Computed values

We ran r2SCAN on NaScTiO4 [#62] and found that its unit cell volume (28 atoms) is 308.0 Å³.
When TaNbIr [Fmmm] is calculated with r2SCAN, the unit cell volume is 417.6 Å³, the number of atoms in the cell is 24 and the volume per atom is 17.40 Å³.
We ran PBE on In2AlN3 [#119] and found that its unit cell volume (Z = 2) is 168.6 Å³ and its volume per atom is 14.05 Å³.
When Ca3Al3NbSi2O14 [P321] is calculated with r2SCAN, the unit cell volume is 273.0 Å³ and the number of atoms in the cell is 23.
We ran r2SCAN+D3(BJ) on Cu3LaAs2 [#164] and found that its unit cell volume (Z = 1) is 102.7 Å³.
We ran r2SCAN on Ca5Cr3O12 [#62] and found that its unit cell volume (80 atoms) is 1103 Å³.
When SiGe [R-3m] is calculated with PBE, the unit cell volume (hexagonal axes) is 265.5 Å³ and the number of formula units Z is 6.
When Ti2NbN3 [I4/mmm] is calculated with PET-MAD-S 1.6 (machine-learned potential), the unit cell volume (12 atoms) is 119.7 Å³.
We ran LDA on Mg2GeO4 [Fd-3m] and found that its unit cell volume is 547.4 Å³ and its number of atoms in the cell is 56.
We ran PBE on FeCoNi [#156] and found that its unit cell volume is 33.50 Å³, its number of formula units Z is 1 and its volume per atom is 11.17 Å³.
When Ca2Mn3AgGe4 [#21] is calculated with r2SCAN, the unit cell volume is 392.6 Å³ and the number of formula units Z is 2.
When Sc4Ta2BC3 [#1] is calculated with r2SCAN, the unit cell volume (10 atoms) is 150.0 Å³.
We ran r2SCAN on CuPt3O4 [Pm-3n] and found that its unit cell volume is 184.6 Å³, its number of formula units Z is 2 and its volume per atom is 11.54 Å³.
We ran PET-OMAD-S (machine-learned potential) on Sn4C3Ge [#38] and found that its unit cell volume (Z = 2) is 299.4 Å³ and its volume per atom is 18.71 Å³.
We ran PBEsol on B3 MgSe and found that its unit cell volume is 209.3 Å³ and its number of atoms in the cell is 8.
We ran PBE on TaMo3As4 [#25] and found that its unit cell volume is 133.5 Å³ and its number of atoms in the cell is 8.
We ran r2SCAN on Pt4InSn3 [P63/mmc] and found that its unit cell volume is 324.5 Å³ and its number of atoms in the cell is 16.
We ran r2SCAN on Be4ZnSe5 [#119] and found that its unit cell volume (20 atoms) is 364.9 Å³.
We ran LDA on CaZnGe [#63] and found that its unit cell volume (Z = 4) is 242.4 Å³.
When Cd4Te3Se [#215] is calculated with PET-MAD-S 1.6 (machine-learned potential), the unit cell volume is 268.9 Å³ and the number of formula units Z is 1.
We ran PBE on stannite-type Cu2FeGeS4 and found that its unit cell volume is 300.0 Å³ and its number of atoms in the cell is 16.
We ran r2SCAN on Rh3Cu4 [#139] and found that its unit cell volume (Z = 2) is 175.6 Å³.
We ran WC on Pd3InC [#221] and found that its unit cell volume is 71.69 Å³ and its number of formula units Z is 1.
We ran PBEsol on Rh2PtSn [#123] and found that its unit cell volume is 60.94 Å³ and its number of atoms in the cell is 4.
When NaNCO [R-3] is calculated with SevenNet-0 (machine-learned potential), the unit cell volume (hexagonal axes) is 1395 Å³ and the number of atoms in the cell is 72.
We ran GFN1-xTB (tight binding) on In3PAs2 [#44] and found that its unit cell volume is 330.2 Å³ and its number of atoms in the cell is 12.
We ran HSE06 on Bi12TiO20 [I23] and found that its unit cell volume (Z = 2) is 1073 Å³.
We ran HSE06+D3 on Hg2(BF4)F3 [R-3] and found that its unit cell volume (hexagonal axes) is 1003 Å³, its number of atoms in the cell is 60 and its volume per atom is 16.71 Å³.
When In3P2Sb [#119] is calculated with MACE-MPA-0 (machine-learned potential), the unit cell volume is 354.7 Å³ and the number of formula units Z is 2.
When MgNiPI [#25] is calculated with PBEsol, the unit cell volume (4 atoms) is 94.71 Å³.
When B2 ZnAu [Pm-3m] is calculated with PBEsol, the unit cell volume is 30.65 Å³ and the number of formula units Z is 1.
We ran PBEsol on LiZrRhPb [#216] and found that its unit cell volume (16 atoms) is 272.0 Å³ and its volume per atom is 17.00 Å³.